DFT results

tetragonal In1 O1 Sc2 Ti1 [No. 123] by PBEsol+DMFT → Sommerfeld constant 14.825 mJ/(mol K²)
tetragonal Nb1 Pt1 [No. 129] by PBEsol+DMFT → Sommerfeld constant 3.442 mJ/(mol K²)
cubic Nb3Sn by PBEsol+DMFT → Sommerfeld constant 22.672 mJ/(mol K²) [observed: Sommerfeld coefficient 54.8 mJ/(mol K²) (A15)]
orthorhombic Cu2 Ni1 Pt1 [No. 47] by PBEsol+DMFT → Sommerfeld constant 14.380 mJ/(mol K²)
Fe2PtMn3Ni2 [R3m] by PBEsol+DMFT → Sommerfeld constant 65.496 mJ/(mol K²)
cubic Hf3 N1 Ti1 [No. 221] by PBEsol+DMFT → Sommerfeld constant 14.985 mJ/(mol K²)
monoclinic C1 Fe2 Si2 Zr2 [No. 12], (100) face, 4.0 Å thin film by PBEsol+DMFT → Sommerfeld constant 21.469 mJ/(mol K²)
BaNiZnAs2 [I-4m2], (100) surface, 4.1 Å film by PBEsol+DMFT → Sommerfeld constant 9.270 mJ/(mol K²)
tetragonal Al3 Ni1 Pt1 Rh1 [No. 99] by PBEsol+DMFT → Sommerfeld constant 4.866 mJ/(mol K²)
tetragonal Cr4 Ga1 Mg1 [No. 129] by PBEsol+DMFT (remark: not the ground state) → Sommerfeld constant 32.838 mJ/(mol K²)
orthorhombic B2 Co1 Fe3 [No. 42] by PBEsol+DMFT → Sommerfeld constant 85.08 mJ/(mol K²)
hexagonal Ni1 S2 [No. 186], ε = -3.6% along [11-20], all other strain components zero by PBEsol+DMFT → Sommerfeld constant 3.222 mJ/(mol K²)